- NiIrO₄ (Cmmm): HSE06 hybrid DFT calculated band gap E_g 0.74 eV
- Cs₃AsO₃ (P2₁3): r²SCAN+rVV10 mean atomic volume 25.2 Å³ per atom
- BaPd5Si2 (Immm): r2SCAN meta-GGA barium electric field gradient (V_zz) -6.17 ×10²¹ V/m², asymmetry parameter of the electric field gradient at Ba 0.90, magnitude of the Ba quadrupole coupling constant 35.2 MHz, maximum barium nuclear quadrupole resonance (NQR) frequency 19.8 MHz, silicon electric field gradient (V_zz) 2.59 ×10²¹ V/m², asymmetry parameter of the electric field gradient at Si 0.38
- wurtzite beryllium monoxide, F hopping between interstitial positions, 1- charge state: CCSD(T) embedded in RPA+ (remark: this method missed its lab check) activation energy for migration in the (0 0 1) plane 0.63 eV
- Fe₃Pu(BO₃)₄ (C2): r²SCAN+U total magnetic moment per atom 0.00 μB/atom
- KAl(CO₃)₂ (R-3): r²SCAN with spin–orbit coupling E_g (r2SCAN+SOC) 5.46 eV
- Te₂SO₇ (Pmn2₁), Li interstitial (Liᵢ), under the most favorable growth conditions for the defect: r²SCAN+rVV10 with HSE06 band edges (remark: further charges may be stable; The perfect crystal gains by a distortion that a defect or a carrier set off in another calculation, so it is probably unstable at 0 K, and these numbers are for the undistorted form) formation energy E_f of the defect with charge +1 for a Fermi level at the top of the valence band -1.51 eV
- Mg₃Zn₂Ga (P4/mmm): r2SCAN meta-GGA ε_2^inter(3 eV) 9.8, ε_2^inter(5 eV) 1.8